According to r2SCAN's bands fitted to HSE06's (with spin-orbit coupling), BaHgSnP2 (space group Cc) (temperature: 600, bands: hse06, carriers: holes, doping: 19) has a band gap of the bands used, in HSE06 with spin-orbit coupling of 0.89 eV.

According to HSE06 + spin-orbit coupling, electrons in the conduction band of Rh-Bi compound RhBi₂ (space group No. 2) has a Seebeck coefficient at 600 K (doping 1e+18 per cm³) of 8 μV/K, a Seebeck coefficient at 600 K (doping 1e+19 per cm³) of 7 μV/K, a Seebeck coefficient at 600 K (doping 1e+20 per cm³) of 1 μV/K and a Seebeck coefficient at 600 K (doping 1e+21 per cm³) of -34 μV/K.

According to r²SCAN, the Mg-Pt-Au compound Mg₇Pt₂Au₂ (space group No. 44) has a reflectance (450 nm) of 66 %, a reflectance (550 nm) of 66 %, a reflectance (633 nm) of 73 % and a reflectance (650 nm) of 74 %.

At the r²SCAN level, YRuGe (yttrium ruthenium germanide) (space group No. 62) shows an interband ε2 (3 eV) of 13 and an interband ε2 (5 eV) of 9.5.

According to r²SCAN, TiCoRuGe (titanium cobalt ruthenium germanide) (space group No. 216) has an electrons per atom (filled shells, Ge 4s) of 1.3, a band centre from the Fermi level (filled shells, Ge 4s) of -10.28 eV, an electrons per atom (filled shells, Ge 4p) of 3.1 and a band centre from the Fermi level (filled shells, Ge 4p) of -4.65 eV.

At the r2SCAN+rVV10 level, C₇H₁₄Ag₂N₄S₂ (space group No. 2) shows an elastic constant (C45) of 3.9 GPa, an elastic constant (C46) of -3.1 GPa and an elastic constant (C56) of -2.8 GPa.

According to r²SCAN, ZrNbSnC (zirconium niobium tin carbide) (space group No. 164) has a calculated band gap with spin-orbit coupling of 0.00 eV.

At the r2SCAN+SOC level, the La-Pt-Pd compound La₃PtPd₈ (space group No. 166) shows a formation energy of -0.81 eV/atom.